[r2SCAN+rVV10] bilayer As2S3 (group 2) (remark: this method failed a lab check: normal stiffness): normal traction–separation stiffness = 60.7 GPa/nm
[r2SCAN+rVV10] bilayer Mg3Si2O5(OH)4 (group 185) (remark: this method failed a lab check: normal stiffness): normal traction–separation stiffness = 77.3 GPa/nm
[r2SCAN+rVV10] bilayer AlGeTe: normal traction–separation stiffness = 34.8 GPa/nm, interlayer shear force constant per unit area = 10.4 GPa/nm, interlayer gap measured between outermost atom centers = 3.597 Å
[r2SCAN+rVV10] bilayer CdInGaS4: normal traction–separation stiffness = 45.2 GPa/nm, interlayer shear force constant per unit area = 8.75 GPa/nm, interlayer gap measured between outermost atom centers = 3.05 Å
[r2SCAN+rVV10] two-layer TaOsS₄: normal traction–separation stiffness = 73.2 GPa/nm, interlayer shear force constant per unit area = 21.3 GPa/nm, interlayer gap measured between outermost atom centers = 2.56 Å